1. GST-124 (GeSb₂Te₄) (R3m), +2% biaxial (0001) strain at constant perpendicular cell length: rVV10 lowest optical-branch frequency at the BZ center (negative for an imaginary mode) 28.15 cm-1
2. Cu₂ZnSnTe₂Se₂ (C2): r²SCAN net spin moment 0.00 μB per atom